Simulation summary

PET-OMAD-S (machine-learned potential) gives Pt2GeSn in Pmmn, orthorhombic a unit cell volume of 147.5 Å³ and a number of formula units Z of 2.
r²SCAN+U gives KMn(PO4)2 in P-1 a unit cell volume (Z = 1) of 149.8 Å³.
DFT-PBEsol gives LaIrRhSb2 in P4/nmm, tetragonal a unit cell volume (10 atoms) of 214.2 Å³.
DFT-HSE06 predicts that LiAg3Ta12O32 in P222, orthorhombic has a unit cell volume of 529.0 Å³ and a number of formula units Z of 1.
r²SCAN+D4 gives Hg(NO3)2 in P42/nmc a unit cell volume (Z = 2) of 263.3 Å³.
DFT-HSE06 gives SrPt3Si2 in P6/mmm, hexagonal a unit cell volume of 104.2 Å³ and a number of formula units Z of 1.
DFT-r2SCAN predicts that SrAc2O4 in I-42d, tetragonal has a unit cell volume of 467.0 Å³ and a number of atoms in the cell of 28.
DFT (LDA) predicts that NaPb in P4/mmm has a unit cell volume of 52.04 Å³ and a number of atoms in the cell of 2.
r²SCAN+rVV10 predicts that Ba3SnAs4 in Pnma has a unit cell volume of 1016 Å³ and a number of atoms in the cell of 32.
DFT-HSE06 predicts that kesterite Cu2ZnGeS4 in I-4 has a unit cell volume (Z = 2) of 302.9 Å³.
DFT-r2SCAN predicts that KMgH2F in P4/mmm, tetragonal has a unit cell volume (5 atoms) of 63.35 Å³ and a volume per atom of 12.67 Å³.
DFT-r2SCAN predicts that Ni7RhAs7Se8S in P1, triclinic has a unit cell volume (24 atoms) of 403.2 Å³ and a volume per atom of 16.80 Å³.
DFT-r2SCAN predicts that HfSnSi4O12 in C2/c has a unit cell volume of 922.3 Å³ and a number of atoms in the cell of 72.
DFT-r2SCAN gives CoNi2Be5 in P4/mmm, tetragonal a unit cell volume (Z = 1) of 67.52 Å³ and a volume per atom of 8.440 Å³.
DFT-r2SCAN gives La2EuS2F4 in I4/mmm, tetragonal a unit cell volume (Z = 2) of 325.1 Å³.
DFT-PBEsol gives TiIrSi2 in Pmc21, orthorhombic a unit cell volume (Z = 2) of 111.2 Å³.
DFT-PBEsol gives tetragonal YNbO4 in I41/a, tetragonal a unit cell volume of 291.1 Å³, a number of atoms in the cell of 24 and a volume per atom of 12.13 Å³.
DFT-r2SCAN predicts that SiO2 in I4/mmm, tetragonal has a unit cell volume of 892.3 Å³ and a number of atoms in the cell of 48.
DFT-r2SCAN gives CsKRbLaI6 in R3 a unit cell volume (hexagonal axes, 30 atoms) of 1650 Å³ and a volume per atom of 55.00 Å³.
DFT-r2SCAN gives SmZnGa3 in I-4m2, tetragonal a unit cell volume (10 atoms) of 187.8 Å³.
SOGGA gives Au2AgZn in P4/mmm a unit cell volume (4 atoms) of 63.23 Å³.
OFR2 gives Ni3PdSi8 in Pm-3m, cubic a unit cell volume (Z = 1) of 165.4 Å³.
DFT (LDA) predicts that GaSb3N4 in P-43m has a unit cell volume (Z = 1) of 131.9 Å³.
N12 gives W3Ta8Mo in Immm, orthorhombic a unit cell volume of 405.3 Å³ and a number of formula units Z of 2.
DFT-r2SCAN gives BiZr2O2 in I4/mmm, tetragonal a unit cell volume of 162.9 Å³, a number of atoms in the cell of 10 and a volume per atom of 16.29 Å³.
DFT-r2SCAN gives V8GeSi9As6 in Pmm2, orthorhombic a unit cell volume of 339.6 Å³ and a number of formula units Z of 1.
EAM (force field) predicts that TiNiCu in I4mm (remark: doubtful: it relaxed to a cell whose proportions differ from the given one's by over 8%) has a unit cell volume (Z = 2) of 81.10 Å³ and a volume per atom of 13.52 Å³.
DFT (LDA) gives BaMg2AgAu in I4mm, tetragonal a unit cell volume of 240.6 Å³ and a number of atoms in the cell of 10.
DFT-HSE06 gives Cu2CdSiSe3Te in Cm, monoclinic a unit cell volume of 384.8 Å³ and a number of formula units Z of 2.
rVV10 gives La4Te3SeS2 in Pm a unit cell volume of 350.2 Å³ and a number of atoms in the cell of 10.
r²SCAN+D4 predicts that K2CuBi in Cmcm, orthorhombic has a unit cell volume of 536.8 Å³ and a number of atoms in the cell of 16.
r²SCAN+rVV10 predicts that MnBrCl in Pmm2 has a unit cell volume of 83.28 Å³, a number of formula units Z of 1 and a volume per atom of 27.76 Å³.